Simulation summary

Crystal; Method; Areal energy density of the interface [J m⁻²]
AuAl2 on Ge(001); r²SCAN; 0.95
ZnSe(001)–Gd₃Si₅ interface; r²SCAN; -0.837
AlN(0001)–Ru interface; r²SCAN; 2.92
AlGaAs₂(110)–VNi₃ interface; r²SCAN; 0.94
ZrGe2 on SiGe(001); r²SCAN; 1.02
Mo on ZnTe(001); r²SCAN; 1.57
AlP(110)–Tb interface; r²SCAN; -1.88
K on CdZnTe2(001); r²SCAN; -1.98
Ru on CdSe(0001); r²SCAN; 1.49
NbPtSi on 3C-SiC(110); r²SCAN; 2.41
In₂AsP(001)–Ta₃Sb interface; r²SCAN; 0.37
Ge(110)–YCu₅ interface; r²SCAN; 0.33
NbGe2 on InGaAs2(110); r²SCAN; 0.96
Si(110)–Lu₃Si₅ interface, with Pt segregated at the interface; r²SCAN; 0.04
β-Ga₂O₃(001)–Ni₂Ge interface; r²SCAN; 1.76
β-Ga₂O₃(001)–WC interface; r²SCAN; 2.85
Si(110)–CaAu₅ interface; r²SCAN; 0.35
Ti on InAlAs2(001); r²SCAN; -0.610
ErSb on InGaP2(110); r²SCAN; 0.34
diamond(110)–ZrIr₂ interface; r²SCAN; 4.36
Ge(111)–TiSb₂ interface; r²SCAN; 0.85
β-Ga₂O₃(2̄01)–Ni₃Sn₄ interface; r²SCAN; 1.45
SiGe(001)–Pd₅In₃ interface; r²SCAN; 0.61
Si(001)–NiP interface; r²SCAN; 0.89